Computed values

Calculations on Ti4CN3 (R-3m) with DFT (r2SCAN) yield a r2SCAN pairing gap variation over the Fermi surface, with spin-orbit correction if any of 44 %, an intrinsic London penetration depth from r²SCAN, with any correction for spin-orbit coupling of 39 nm, an intrinsic coherence length ξ0 (r²SCAN, SOC-corrected where applicable) of 94 nm, a r2SCAN λ⟨ω²⟩ with spin-orbit correction where applied of 1184 meV² and a logarithmic average phonon frequency ω_log in r2SCAN, including any spin-orbit correction of 36.3 meV.